At the r²SCAN level, LaZnGe2 in P21/m shows a maximum phonon frequency ω_max at the Gamma point (no NAC) of 241 cm-1, a lowest optical phonon frequency of 34 cm-1 and a frequency of La vibrating in phase with its periodic images of 87.8 cm-1.
At the r2SCAN+rVV10 level, Bi3AsTe6 in R3m shows a maximum phonon frequency ω_max at the Gamma point (no NAC) of 175 cm-1.